DFT results

AlGaSb2 (P-4m2) / HSEsol (remark: doubtful: it includes the strain energy of another functional's geometry) / mixing enthalpy with respect to F-43m GaSb and F-43m AlSb: 2.811 meV atom⁻¹